Calculated properties

formula, space group, theory, result
ScAuO2, P63/mmc, r²SCAN, conventional cell volume 110.4 Å³; number of atoms in the cell 8
Sc2FeRh, Fm-3m, r²SCAN, conventional cell volume 258.2 Å³; number of atoms in the cell 16; volume per atom 16.14 Å³
SnB2O3F2, Cm, r2SCAN+rVV10, conventional cell volume (16 atoms) 162.6 Å³; volume per atom 10.16 Å³
SrPt2Al, R-3m, r2SCAN+SOC, conventional cell volume (hexagonal axes) 263.8 Å³; number of formula units Z 3